Calculated properties

With Boltzmann transport with scattering in proportion to the density of states (r²SCAN's bands fitted to HSE06's, with spin-orbit coupling), we obtain for the magnesium sulfide MgS2 in Pa-3, No. 205 (temperature: 600, bands: hse06, doping: 21) an n-type Seebeck coefficient S (n = 10²¹ cm⁻³, T = 600 K, τ⁻¹ ∝ DOS) of -94 uV/K and a p-type Seebeck coefficient S (p = 10²¹ cm⁻³, T = 600 K, τ⁻¹ ∝ DOS) of 111 uV/K.